Compound & Symmetry & Method & Remark & Formation energy from the elements [eV per atom] \\
\hline
MgCd$_{2}$ZnO$_{4}$ (magnesium cadmium zinc oxide) & R3m, no. 160 & r2SCAN+D4 & doubtful: it includes the strain energy of another functional's geometry & -1.7 \\
Cd-Nb-Ir compound CdNbIr$_{2}$ & P4/mmm, no. 123 & DFT (PBEsol) & - & -0.2 \\
MnVO$_{3}$ (manganese vanadium oxide) & Cmcm, no. 63 & r2SCAN+U & - & -2.3 \\
Sr2Sc2(B2O5)(BO3)2 & P-1 & r2SCAN meta-GGA & - & -3.2 \\